First-principles data

When AuNd₂P₃ (space group Pnma, no. 62) is calculated with DFT (r2SCAN), the E_form is -1.2 eV atom⁻¹.

When Y3TaO7 (space group P-1) is calculated with DFT (r2SCAN), the E_form is -3.7 eV atom⁻¹.